## Ca3B2S6 (C2/c), holes
HSE06+SOC results
S at carrier concentration 1e+18 cm⁻³ and T = 600 K: 697 uV/K
S at carrier concentration 1e+19 cm⁻³ and T = 600 K: 498 uV/K
S at carrier concentration 1e+20 cm⁻³ and T = 600 K: 299 uV/K
S at carrier concentration 1e+21 cm⁻³ and T = 600 K: 104 uV/K

## RbLiMoO4 (Cc, #9), hole transport
r²SCAN+SOC results
remark: The holes are so heavy that they may hop rather than move in bands, which the calculation assumes
S at carrier concentration 1e+18 cm⁻³ and T = 600 K: 831 uV/K
S at carrier concentration 1e+19 cm⁻³ and T = 600 K: 633 uV/K
S at carrier concentration 1e+20 cm⁻³ and T = 600 K: 435 uV/K
S at carrier concentration 1e+21 cm⁻³ and T = 600 K: 238 uV/K